Task: estimate the MACE-MPA-0 (machine-learned potential) result for Ti3Ru2Pt intermetallic (space group P4/mmm, no. 123).
Answer: unit-cell volume 90.03 Å³, number of formula units Z 1 and volume per atom 15.00 Å³

Task: estimate the PBE+D3(BJ) result for S3SeSnV (space group P3m1, no. 156).
Answer: unit-cell volume (6 atoms) 123.3 Å³

Q: What does HSE06 give for HfAg5 intermetallic (space group P4/mmm, no. 123)?
A: The unit-cell volume is 110.5 Å³, the number of formula units Z is 1 and the volume per atom is 18.41 Å³.

Q: What does r2SCAN+rVV10 give for Al2GeN4Zn (space group Pmn21, no. 31)?
A: The unit-cell volume is 173.1 Å³ and the number of formula units Z is 2.

Q: What does r2SCAN give for HfNb4Mo intermetallic (space group P-3m1, no. 164)?
A: The unit-cell volume (6 atoms) is 108.4 Å³ and the volume per atom is 18.07 Å³.

Task: estimate the PBEsol result for the barium gold selenide Ba2AuSe (space group Pmmn, no. 59).
Answer: unit-cell volume (Z = 2) 281.0 Å³

Task: estimate the PET-OMat-S (machine-learned potential) result for the molybdenum cobalt silicide MoCoSi (space group F-43m, no. 216).
Answer: unit-cell volume 170.6 Å³, number of atoms in the cell 12 and volume per atom 14.21 Å³

Task: estimate the PBEsol result for SiTeY2 (space group P4/mmm, no. 123).
Answer: unit-cell volume 104.3 Å³ and number of atoms in the cell 4

Q: What does LDA give for Pb2SSe (space group P4/mmm, no. 123)?
A: The unit-cell volume is 104.9 Å³ and the number of atoms in the cell is 4.

Q: What does r2SCANh give for the barium zirconium oxide BaZr6O13 (space group P-1, no. 2)?
A: The unit-cell volume is 556.4 Å³, the number of atoms in the cell is 40 and the volume per atom is 13.91 Å³.

Q: What does r2SCAN+SOC give for the ruthenium carbide RuC (space group Immm, no. 71)?
A: The unit-cell volume (Z = 4) is 85.14 Å³.

Q: What does r2SCAN give for β-Cd3O6Te?
A: The unit-cell volume (hexagonal axes, Z = 6) is 812.4 Å³.

Task: estimate the r2SCAN+SOC result for Sc8Zr2ZnIn (space group I4/mmm).
Answer: unit-cell volume 556.3 Å³ and number of atoms in the cell 24

Task: estimate the HSE06 result for As2Cd2PSbSi2 (space group C2, no. 5).
Answer: unit-cell volume 394.8 Å³ and number of atoms in the cell 16

Task: estimate the PBEsol+D3(BJ) result for BiGa4P3 (space group I-42m, no. 121).
Answer: unit-cell volume (Z = 2) 356.0 Å³

Q: What does r2SCAN give for the gold indium aluminum telluride Au2InAlTe4 (space group I-4, no. 82)?
A: The unit-cell volume is 506.4 Å³ and the number of formula units Z is 2.

Task: estimate the r2SCAN result for ScIn intermetallic (space group I41/amd, no. 141).
Answer: unit-cell volume (Z = 4) 184.2 Å³ and volume per atom 23.03 Å³

Task: estimate the r2SCAN+rVV10 result for KPbBi (space group Imm2).
Answer: unit-cell volume 427.7 Å³, number of atoms in the cell 12 and volume per atom 35.64 Å³

Task: estimate the PET-OMAD-S (machine-learned potential) result for CaPtAl (space group P-62m).
Answer: unit-cell volume (Z = 3) 173.2 Å³

Task: estimate the PBEsol result for the yttrium gallium aluminum nitride Y2Ga2AlN5 (space group Cm, no. 8).
Answer: unit-cell volume 238.2 Å³, number of formula units Z 2 and volume per atom 11.91 Å³

Q: What does PBEsol give for Ta3Mo intermetallic (space group Pmma, no. 51)?
A: The unit-cell volume (Z = 2) is 136.1 Å³.

Task: estimate the PBE+U result for Ag4CoO3 (space group Cc).
Answer: unit-cell volume (32 atoms) 481.6 Å³

Task: estimate the r2SCAN result for TiNiCuAl (space group F-43m).
Answer: unit-cell volume (Z = 4) 206.5 Å³

Q: What does r2SCAN give for the yttrium hafnium indium nitride Y2HfInN (space group P4/mmm, no. 123)?
A: The unit-cell volume (Z = 1) is 103.8 Å³.

Q: What does PBE give for Tc2N (space group P63/mmc)?
A: The unit-cell volume is 67.56 Å³, the number of formula units Z is 2 and the volume per atom is 11.26 Å³.

Q: What does WC give for the cesium carbide CsC (space group Immm, no. 71)?
A: The unit-cell volume is 266.0 Å³ and the number of formula units Z is 4.

Task: estimate the r2SCAN result for the nickel phosphide NiP (space group Cmcm, no. 63).
Answer: unit-cell volume (Z = 4) 105.8 Å³ and volume per atom 13.22 Å³

Task: estimate the r2SCAN result for the sodium indium oxide NaInO2 (space group P63/mmc, no. 194).
Answer: unit-cell volume (Z = 2) 122.2 Å³

Task: estimate the r2SCAN result for Li2SbSe4Y (space group P2/m, no. 10).
Answer: unit-cell volume (8 atoms) 186.1 Å³ and volume per atom 23.26 Å³

Task: estimate the PBEsol result for OsAl2 (space group I4/mmm).
Answer: unit-cell volume (Z = 2) 82.69 Å³

Q: What does r2SCAN give for Zr3Co5CuSn3 intermetallic (space group P3m1, no. 156)?
A: The unit-cell volume is 187.0 Å³, the number of formula units Z is 1 and the volume per atom is 15.58 Å³.

Task: estimate the r2SCAN result for Fe6NiO24RhSr8 (space group Pm-3m, no. 221).
Answer: unit-cell volume (Z = 1) 451.2 Å³